DFT results

1. BaPd₅Sn₃ [Cmcm, #63]: r2SCAN E above hull 1 meV/atom, cohesive energy 4.23 eV/atom, electronic DOS g(EF) 0.40 per eV per atom, unenhanced Sommerfeld coefficient γ 8.55 mJ/(mol K²), crystal density 8.73 g/cm³, formation enthalpy with spin-orbit coupling -0.635 eV/atom
2. GaNiRh₂ [Fm3̄m, #225]: r2SCAN E above hull 0.0 meV/atom, cohesive energy 5.00 eV/atom, electronic DOS g(EF) 0.84 per eV per atom, unenhanced Sommerfeld coefficient γ 7.88 mJ/(mol K²), crystal density 10.68 g/cm³
3. Y2Cu4ZnSi3 [P-4m2]: r2SCAN E above hull 9 meV/atom, cohesive energy 4.48 eV/atom, electronic DOS g(EF) 0.30 per eV per atom, unenhanced Sommerfeld coefficient γ 7.1 mJ/(mol K²), crystal density 6.13 g/cm³
4. CrP2S6 [R3]: r²SCAN+rVV10 E above hull 79 meV/atom, cohesive energy 3.67 eV/atom, electronic DOS g(EF) 0.65 per eV per atom, unenhanced Sommerfeld coefficient γ 13.86 mJ/(mol K²), crystal density 2.73 g/cm³
5. NaO₆OsSr₂ [P2₁/c, #14]: r2SCAN E above hull 0.0 meV/atom, cohesive energy 5.16 eV/atom, electronic DOS g(EF) 0.20 per eV per atom, unenhanced Sommerfeld coefficient γ 4.6 mJ/(mol K²), crystal density 6.01 g/cm³, formation enthalpy with spin-orbit coupling -2.184 eV/atom
6. CCoMgY₂ [P4/mmm, #123]: r2SCAN E above hull 65 meV/atom, cohesive energy 4.68 eV/atom, electronic DOS g(EF) 0.55 per eV per atom, unenhanced Sommerfeld coefficient γ 6.45 mJ/(mol K²), crystal density 4.75 g/cm³
7. Sc2CuAg [P4/mmm]: r2SCAN E above hull 27 meV/atom, cohesive energy 3.95 eV/atom, electronic DOS g(EF) 0.66 per eV per atom, unenhanced Sommerfeld coefficient γ 6.24 mJ/(mol K²), crystal density 5.86 g/cm³
8. B₇La₂Re₃ [Pcca, #54]: r2SCAN E above hull 0.0 meV/atom, cohesive energy 6.68 eV/atom, electronic DOS g(EF) 0.24 per eV per atom, unenhanced Sommerfeld coefficient γ 6.7 mJ/(mol K²), crystal density 9.97 g/cm³, formation enthalpy with spin-orbit coupling -0.510 eV/atom
9. Y2Cu4GeSi3 [P-4m2]: r2SCAN E above hull 73 meV/atom, cohesive energy 4.71 eV/atom, electronic DOS g(EF) 0.33 per eV per atom, unenhanced Sommerfeld coefficient γ 7.8 mJ/(mol K²), crystal density 6.14 g/cm³
10. AgKPb₂ [Cmcm, #63]: r2SCAN E above hull 32 meV/atom, cohesive energy 2.52 eV/atom, electronic DOS g(EF) 0.24 per eV per atom, unenhanced Sommerfeld coefficient γ 2.24 mJ/(mol K²), crystal density 7.67 g/cm³, formation enthalpy with spin-orbit coupling -0.195 eV/atom
11. Al₂MgSc₃ [P4/mmm, #123]: r2SCAN E above hull 30 meV/atom, cohesive energy 3.84 eV/atom, electronic DOS g(EF) 0.59 per eV per atom, unenhanced Sommerfeld coefficient γ 8.34 mJ/(mol K²), crystal density 2.89 g/cm³
12. Ag₂Mg₈Pt [C2/m, #12]: r2SCAN E above hull 39 meV/atom, cohesive energy 2.56 eV/atom, electronic DOS g(EF) 0.33 per eV per atom, unenhanced Sommerfeld coefficient γ 8.5 mJ/(mol K²), crystal density 4.67 g/cm³, formation enthalpy with spin-orbit coupling -0.272 eV/atom
13. Au6Zn2Ga [C2/m]: r2SCAN E above hull 46 meV/atom, cohesive energy 3.05 eV/atom, electronic DOS g(EF) 0.28 per eV per atom, unenhanced Sommerfeld coefficient γ 5.94 mJ/(mol K²), crystal density 15.26 g/cm³, formation enthalpy with spin-orbit coupling -0.135 eV/atom
14. Ag₃GeSr₂ [Pmm2, #25]: r2SCAN E above hull 51 meV/atom, cohesive energy 3.03 eV/atom, electronic DOS g(EF) 0.38 per eV per atom, unenhanced Sommerfeld coefficient γ 5.34 mJ/(mol K²), crystal density 6.10 g/cm³
15. Na3YPa2Te6 [C2/m]: r²SCAN+rVV10 E above hull 31 meV/atom, cohesive energy 4.26 eV/atom, electronic DOS g(EF) 0.54 per eV per atom, unenhanced Sommerfeld coefficient γ 15.4 mJ/(mol K²), crystal density 6.13 g/cm³, formation enthalpy with spin-orbit coupling -1.208 eV/atom
16. MoPt₂Rh [I4̄m2, #119]: r2SCAN E above hull 40 meV/atom, cohesive energy 5.88 eV/atom, electronic DOS g(EF) 0.92 per eV per atom, unenhanced Sommerfeld coefficient γ 8.64 mJ/(mol K²), crystal density 16.52 g/cm³, formation enthalpy with spin-orbit coupling -0.271 eV/atom
17. Ir₂ZnZr [P4/mmm, #123]: r2SCAN E above hull 0.0 meV/atom, cohesive energy 6.09 eV/atom, electronic DOS g(EF) 0.21 per eV per atom, unenhanced Sommerfeld coefficient γ 2.00 mJ/(mol K²), crystal density 14.49 g/cm³, formation enthalpy with spin-orbit coupling -0.716 eV/atom
18. Br₈Co₂MgRb [P1̄, #2]: r²SCAN+U+rVV10 E above hull 101 meV/atom, electronic DOS g(EF) 0.56 per eV per atom, unenhanced Sommerfeld coefficient γ 15.8 mJ/(mol K²), crystal density 4.13 g/cm³
19. CoCu₃Pd₁₂ [P4/mmm, #123]: r2SCAN E above hull 14 meV/atom, cohesive energy 4.14 eV/atom, electronic DOS g(EF) 0.99 per eV per atom, unenhanced Sommerfeld coefficient γ 37.4 mJ/(mol K²), crystal density 11.18 g/cm³
20. Au₆BiGa [P4/mmm, #123]: r2SCAN E above hull 46 meV/atom, cohesive energy 3.22 eV/atom, electronic DOS g(EF) 0.33 per eV per atom, unenhanced Sommerfeld coefficient γ 6.24 mJ/(mol K²), crystal density 14.95 g/cm³, formation enthalpy with spin-orbit coupling -0.007 eV/atom
21. CuNiO₂ [P6₃/mmc, #194]: r²SCAN+U E above hull 123 meV/atom, electronic DOS g(EF) 0.44 per eV per atom, unenhanced Sommerfeld coefficient γ 4.20 mJ/(mol K²), crystal density 6.06 g/cm³
22. Ge₂LaNb₂ [I4/mmm, #139]: r2SCAN E above hull 23 meV/atom, cohesive energy 5.59 eV/atom, electronic DOS g(EF) 0.32 per eV per atom, unenhanced Sommerfeld coefficient γ 3.80 mJ/(mol K²), crystal density 7.47 g/cm³
23. GePd₆Sn₂ [P6̄2m, #189]: r2SCAN E above hull 0.0 meV/atom, cohesive energy 4.44 eV/atom, electronic DOS g(EF) 0.20 per eV per atom, unenhanced Sommerfeld coefficient γ 4.23 mJ/(mol K²), crystal density 10.66 g/cm³, formation enthalpy with spin-orbit coupling -0.541 eV/atom
24. Y3Rh2PtIn3 [P-62m]: r2SCAN E above hull 28 meV/atom, cohesive energy 4.93 eV/atom, electronic DOS g(EF) 0.55 per eV per atom, unenhanced Sommerfeld coefficient γ 11.61 mJ/(mol K²), crystal density 8.74 g/cm³, formation enthalpy with spin-orbit coupling -0.907 eV/atom